DFT results

r2SCAN+U run on Cr2 O6 Pd1 (space group No. 136) finished: volume of the unit cell (Z = 2) = 176.9 Å³
r2SCAN+SOC run on Al1 Ir1 Mo3 Nb3 (space group No. 146) finished: volume of the unit cell (hexagonal axes) = 388.5 Å³, number of atoms in the cell = 24
r2SCAN run on γ-sodium ferrite finished: volume of the unit cell = 220.2 Å³, number of formula units Z = 4, volume per atom = 13.76 Å³
N12 run on Ir1 Pt4 (space group No. 87) finished: volume of the unit cell = 149.4 Å³, number of atoms in the cell = 10